formula, space group, method, remark, result
In7Sc3, C2/m, r2SCAN, -, cell volume V (Z = 2) 453.6 Å³
Mn3W5, P4/mmm, r2SCAN, -, cell volume V 116.7 Å³; number of atoms in the cell 8
Ir3Te2Se4, C2/m, r2SCAN, -, cell volume V (18 atoms) 385.9 Å³; volume per atom 21.44 Å³
NiCo2S4, Fd-3m, r2SCAN, -, cell volume V 804.2 Å³; number of formula units Z 8
β-tin-type InSb, I-4m2, MACE-MPA-0 (machine-learned potential), -, cell volume V 112.9 Å³; number of formula units Z 2
ZnFe8C, C2/m, r2SCAN, -, cell volume V 226.6 Å³; number of formula units Z 2
HfSbTe, Immm, SevenNet-0 (machine-learned potential), doubtful: it relaxed to a cell whose proportions differ from the given one's by over 8%, cell volume V 309.5 Å³; number of atoms in the cell 12
Hf2TaC3, P-3m1, r2SCAN, -, cell volume V (6 atoms) 71.83 Å³
chromium(II) sulfide, C2/c, PBE+D3, D3 may have made this false, cell volume V 127.2 Å³; number of atoms in the cell 8
BiTe, P63/mmc, r2SCAN, -, cell volume V 133.3 Å³; number of atoms in the cell 4
TaW7, C2/m, r2SCAN, -, cell volume V 257.8 Å³; number of formula units Z 2
AgKC2, P4/mmm, OFR2, -, cell volume V 92.81 Å³; number of formula units Z 1
4H-Ag, P63/mmc, EAM (force field), -, cell volume V (4 atoms) 68.64 Å³
Fe2AsSe3, C2/m, r2SCAN, -, cell volume V 387.1 Å³; number of formula units Z 4
weberite GaNiNa2F7, -, PBE+U, -, cell volume V (44 atoms) 565.4 Å³
AlRhPr, Pnma, r2SCAN, -, cell volume V 246.8 Å³; number of atoms in the cell 12